According to DD-RSH-CAM, O vacancy in HfO2 in Pca21 (site 4a at 0.13 0.43 0.36) has a spectral width of the emission at T = 300 K (h⁺ capture, initial q = +1) of 0.65 eV.
At the r2SCAN with HSE06 band edges level, the point defect Co<sub>Cd</sub> in Cd<sub>5</sub>OS<sub>4</sub> in I-4m2 (4e site (0, 0, 0.22)) (remark: further charges may be stable) shows a spectral width of the emission at T = 300 K (h⁺ capture, initial q = 0) of 0.40 eV.
According to hybrid DFT (HSE06), the point defect P<sub>C</sub> in diamond (C) has a spectral width of the emission at T = 300 K (h⁺ capture, initial q = 0) of 0.24 eV.
At the r2SCAN+rVV10 with HSE06 band edges level, the point defect Cd<sub>i</sub> in CdRbCl<sub>3</sub> in Pnma (remark: further charges may be stable) shows a spectral width of the emission at T = 300 K (h⁺ capture, initial q = 0) of 0.58 eV.
According to r2SCAN with HSE06 band edges, S vacancy in HfOS in P213 (remark: further charges may be stable) has a spectral width of the emission at T = 300 K (h⁺ capture, initial q = +1) of 0.53 eV.
At the r2SCAN with HSE06 band edges level, the point defect V<sub>Zn</sub> in AlZnAsS in R3m (remark: further charges may be stable) shows a free-to-bound emission linewidth at 300 K (electron capture in charge state -1) of 0.43 eV.
According to r2SCAN+rVV10 with HSE06 band edges, Ge vacancy in InGeSe in R-3m has a spectral width of the emission at T = 300 K (h⁺ capture, initial q = -2) of 0.24 eV.
According to r2SCAN+rVV10 with HSE06 band edges, the point defect Ge<sub>As</sub> in monoclinic SiAs in C2/m (Wyck. 4i, x/a = 0.33, y/b = 0, z/c = 0.33) has a free-to-bound emission linewidth at 300 K (electron capture in charge state 0) of 0.30 eV.
At the hybrid DFT (HSE06) level, Sc on C's site in 4H-SiC in P63mc (site 2b at 1/3 2/3 0.44) (remark: further charges may be stable) shows a spectral width of the emission at T = 300 K (h⁺ capture, initial q = -1) of 0.42 eV.